Computed values

formula & symmetry & theory & result \\
\hline
GaSb & I-4m2 & r²SCAN+D3(BJ) & cell volume (4 atoms) 91.61 Å³; volume per atom 22.90 Å³ \\
C2HfSi & P-4m2, tetragonal & r²SCAN & cell volume 52.19 Å³; number of atoms in the cell 4 \\
metaboric acid & Pna21, orthorhombic & r²SCAN & cell volume 108.0 Å³; number of atoms in the cell 16 \\
tetragonal tungsten(VI) oxide & P4/nmm, tetragonal & PET-OMAD-S (machine-learned potential) & cell volume (8 atoms) 111.3 Å³ \\
CdSe & R3m & Stillinger-Weber (force field) & cell volume (hexagonal axes, Z = 15) 830.4 Å³ \\
BeCdHgTe4Zn & I-4, tetragonal & HSE06 & cell volume 478.8 Å³; number of atoms in the cell 16; volume per atom 29.92 Å³ \\
Sc-Rh-Ga compound Sc6Rh7Ga16 & Fm-3m, cubic & r²SCAN & cell volume 1871 Å³; number of atoms in the cell 116 \\
Nb5Sb2Si & Cmcm, orthorhombic & r²SCAN+rVV10 & cell volume 589.8 Å³; number of formula units Z 4 \\
Sc2AlN3 & Immm & r²SCAN+rVV10 & cell volume 125.2 Å³; number of atoms in the cell 12 \\
rhodium aluminide & P63/mmc, hexagonal & PET-OMAD-S (machine-learned potential) & cell volume (Z = 2) 55.32 Å³; volume per atom 13.83 Å³ \\
Cu2InBS4 & I-4 & PET-OMat-S (machine-learned potential) & cell volume (16 atoms) 284.4 Å³ \\
strontium platinum germanide (SrPt2Ge2) & I4/mmm, tetragonal & PBE & cell volume 206.7 Å³; number of formula units Z 2 \\